{"compound": "ZrVTe4", "space_group": "P-3m1", "system": "2 + 2 superlattice", "method": "LDA", "remark": "doubtful: it includes the strain energy of another functional's geometry", "ΔEf [eV atom⁻¹]": -0.55}